Simulation summary

According to r2SCAN meta-GGA, TaNb6Ru [I4/mmm] has a states at the Fermi level per eV per atom of its element (Ta 5d) of 0.91, a states at the Fermi level per eV per atom of its element (Nb 4d) of 0.68 and a states at the Fermi level per eV per atom of its element (Ru 4d) of 0.32.

According to r2SCAN meta-GGA, VCuZn [Cmme] has a states at the Fermi level per eV per atom of its element (V 3d) of 0.95, a states at the Fermi level per eV per atom of its element (Cu 3d) of 0.17 and a states at the Fermi level per eV per atom of its element (Zn 3d) of 0.008.

At the r2SCAN meta-GGA level, NiPtZn2 [Fm-3m] shows a states at the Fermi level per eV per atom of its element (Ni 3d) of 0.64, a states at the Fermi level per eV per atom of its element (Pt 5d) of 0.22 and a states at the Fermi level per eV per atom of its element (Zn 3d) of 0.008.

According to r2SCAN+rVV10, MnCr2VTe6 [R3] has a states at the Fermi level per eV per atom of its element (Mn 3d) of 0.26, a states at the Fermi level per eV per atom of its element (Cr 3d) of 0.38, a states at the Fermi level per eV per atom of its element (V 3d) of 1.14, a states at the Fermi level per eV per atom of its element (Te 5s) of 0.029 and a states at the Fermi level per eV per atom of its element (Te 5p) of 0.37.

At the r2SCAN meta-GGA level, CaFe12B6 [R-3m] shows a states at the Fermi level per eV per atom of its element (Ca 3d) of 0.27, a states at the Fermi level per eV per atom of its element (Fe 3d) of 0.61 and a states at the Fermi level per eV per atom of its element (B 2p) of 0.21.

According to r2SCAN+rVV10, Ag5Bi2Br12 [P-1] has a states at the Fermi level per eV per atom of its element (Ag 4d) of 0.31, a states at the Fermi level per eV per atom of its element (Bi 6s) of 0.001, a states at the Fermi level per eV per atom of its element (Bi 6p) of 0.006 and a states at the Fermi level per eV per atom of its element (Br 4p) of 0.23.

At the r2SCAN meta-GGA level, La6CoRh2 [P21/c] shows a states at the Fermi level per eV per atom of its element (La 5d) of 1.06, a states at the Fermi level per eV per atom of its element (La 4f) of 0.097, a states at the Fermi level per eV per atom of its element (Co 3d) of 0.36 and a states at the Fermi level per eV per atom of its element (Rh 4d) of 0.20.

According to r2SCAN meta-GGA, CaCu4Au [F-43m] has a states at the Fermi level per eV per atom of its element (Ca 3d) of 0.43, a states at the Fermi level per eV per atom of its element (Cu 3d) of 0.14 and a states at the Fermi level per eV per atom of its element (Au 5d) of 0.045.

At the r2SCAN meta-GGA level, Mn5Co6As [Immm] shows a states at the Fermi level per eV per atom of its element (Mn 3d) of 0.59, a states at the Fermi level per eV per atom of its element (Co 3d) of 0.55, a states at the Fermi level per eV per atom of its element (As 4s) of 0.040 and a states at the Fermi level per eV per atom of its element (As 4p) of 0.12.

At the r2SCAN meta-GGA level, Ca3RuIn3Sn2 [P-62m] shows a states at the Fermi level per eV per atom of its element (Ca 3d) of 0.39, a states at the Fermi level per eV per atom of its element (Ru 4d) of 1.16, a states at the Fermi level per eV per atom of its element (In 5s) of 0.070, a states at the Fermi level per eV per atom of its element (In 5p) of 0.39, a states at the Fermi level per eV per atom of its element (Sn 5s) of 0.017 and a states at the Fermi level per eV per atom of its element (Sn 5p) of 0.85.

At the r2SCAN meta-GGA level, Y4Ru3Rh [P4/mmm] shows a states at the Fermi level per eV per atom of its element (Y 4d) of 0.35, a states at the Fermi level per eV per atom of its element (Ru 4d) of 0.51 and a states at the Fermi level per eV per atom of its element (Rh 4d) of 0.35.

According to r2SCAN meta-GGA, Sc8Ge3SeS4 [R-3m] has a states at the Fermi level per eV per atom of its element (Sc 3d) of 0.38, a states at the Fermi level per eV per atom of its element (Ge 4s) of 0.001, a states at the Fermi level per eV per atom of its element (Ge 4p) of 0.10, a states at the Fermi level per eV per atom of its element (Se 4p) of 0.048 and a states at the Fermi level per eV per atom of its element (S 3p) of 0.043.